A (010) slab of B4C [Cm] was studied in r²SCAN, where its γ_surf equals 3.80 J/m^2.
Within HISS, the tantalum oxide TaO [R-3m] (pressurized to 8 GPa) is found to have a lowest Γ-point phonon frequency excluding acoustic modes (imaginary reported as negative) of 258.3 cm^-1.
Mg3InGa intermetallic [P21/m] was studied in r²SCAN, where its interband contribution to ε_2 at 3 eV equals 5.9 and its interband contribution to ε_2 at 5 eV equals 1.1.
Within GGA-PBEsol, BaGe2F6 [Immm] is found to have a volume per atom of 15.7 Å³/atom.